crystal; symmetry; method; result
AsCl₄Cs₁₀PS₈(010) surface; No. 44; DFT-r2SCAN; γ_surf 0.18 J m⁻²
As₃KO₁₂Sn₂; No. 167; DFT-r2SCAN; "second-order elastic constant C11 133 GPa; second-order elastic constant C12 81.2 GPa; second-order elastic constant C13 81.2 GPa; second-order elastic constant C33 150 GPa; second-order elastic constant C44 53.0 GPa; second-order elastic constant C14 -18.2 GPa"